Computed values

Formula & Space group & Theory & Result \\
\hline
CuHf$_2$N$_3$ & R-3m, No. 166 & r²SCAN & cell volume V (hexagonal axes) 231.8 Å³; number of formula units Z 3 \\
Y$_3$LuSc$_2$O$_9$ & P3m1, No. 156 & GGA-PBEsol & cell volume V (Z = 1) 185.2 Å³ \\
InSnSb & I4mm, No. 107 & SCAN+rVV10 & cell volume V 160.7 Å³; number of atoms in the cell 6 \\
TaBeB & Pnma, No. 62 & GGA-PBE & cell volume V (12 atoms) 122.5 Å³ \\
Mn$_3$Si & Fm-3m, No. 225 & r2SCAN+D4 & cell volume V 178.2 Å³; number of formula units Z 4 \\
bcc Fe & Im-3m & optB88-vdW & cell volume V (2 atoms) 22.43 Å³ \\
Au$_4$Pb$_2$P$_3$Sb & Cm, No. 8 & PET-MAD-S 1.6 (machine-learned potential) & cell volume V (20 atoms) 470.0 Å³ \\
Ca$_5$MgGe$_2$O$_2$ & Imm2, No. 44 & MACE-MPA-0 (machine-learned potential) & cell volume V (20 atoms) 414.7 Å³ \\
WN & Fm-3m, No. 225 & r²SCAN & cell volume V (Z = 4) 81.89 Å³ \\
TaNb3C2As2 & P3m1 & PET-OMat-S (machine-learned potential) & cell volume V 116.4 Å³; number of formula units Z 1 \\
L12 Cu$_3$Pd & Pm-3m, No. 221 & MEAM (force field) & cell volume V (4 atoms) 48.19 Å³ \\
2Ha-TaSe$_2$ & - & optB86b-vdW & cell volume V 133.4 Å³; number of formula units Z 2 \\
Au2HfAl & Fm-3m & r2SCANh & cell volume V (16 atoms) 282.9 Å³; volume per atom 17.68 Å³ \\
CdI2-type PtSe$_2$ & - & rev-vdW-DF2 & cell volume V (3 atoms) 63.96 Å³ \\
FeB & P-6m2, No. 187 & CHGNet 0.3.0 (machine-learned potential) & cell volume V 16.51 Å³; number of atoms in the cell 2 \\
Cd$_2$SnGeBi$_4$ & Ama2, No. 40 & MACE-MPA-0 (machine-learned potential) & cell volume V 1207 Å³; number of formula units Z 4; volume per atom 37.73 Å³ \\
Zr$_2$GeC MAX phase & - & SG4 & cell volume V 128.9 Å³; number of atoms in the cell 8 \\
Zn$_3$In$_2$Ga$_4$ & Fmmm, No. 69 & r²SCAN & cell volume V 687.6 Å³; number of formula units Z 4 \\
RaGa$_2$GeSe$_6$ & P1, No. 1 & r2SCAN+rVV10 & cell volume V (10 atoms) 270.1 Å³ \\
HfTi$_2$GeO$_8$ & Cmm2, No. 35 & MACE-MPA-0 (machine-learned potential) & cell volume V (24 atoms) 262.4 Å³ \\
FeNi$_3$B$_2$ & Fmm2, No. 42 & GGA-PBE & cell volume V 212.8 Å³; number of atoms in the cell 24 \\
CaFe$_2$O$_4$ & P-6, No. 174 & r2SCAN+U & cell volume V 226.8 Å³; number of atoms in the cell 21 \\
Cd$_3$Ga$_3$Sb$_3$Se$_2$S & Cm, No. 8 & r²SCAN & cell volume V 678.1 Å³; number of atoms in the cell 24; volume per atom 28.26 Å³ \\
MgTe7 & C2 & r²SCAN & cell volume V (16 atoms) 576.5 Å³ \\
β-Si$_3$N$_4$ & - & GGA-PBE & cell volume V (14 atoms) 150.1 Å³; volume per atom 10.72 Å³ \\
Ge$_{15}$As$_8$Te$_3$Br & Pm-3n, No. 223 & r2SCAN+rVV10 & cell volume V (54 atoms) 1203 Å³ \\
Ba$_3$SiS$_4$O & R3m, No. 160 & MACE-MPA-0 (machine-learned potential) & cell volume V (hexagonal axes) 768.1 Å³; number of formula units Z 3; volume per atom 28.45 Å³ \\
Zr$_7$RhInAl & P4/mmm, No. 123 & r²SCAN & cell volume V (Z = 2) 416.6 Å³; volume per atom 20.83 Å³ \\
Zr6AgZn & Pm-3 & PET-MAD-S 1.6 (machine-learned potential) & cell volume V 168.0 Å³; number of atoms in the cell 8 \\
InSnAsSe & P3m1, No. 156 & r2SCAN+rVV10 & cell volume V 118.5 Å³; number of formula units Z 1; volume per atom 29.63 Å³ \\
VNb$_2$CN$_2$ & P-6m2, No. 187 & SevenNet-l3i5 (machine-learned potential) & cell volume V 64.77 Å³; number of atoms in the cell 6 \\
ZnWO4 & I41/a & HSE06 & cell volume V (Z = 4) 280.6 Å³ \\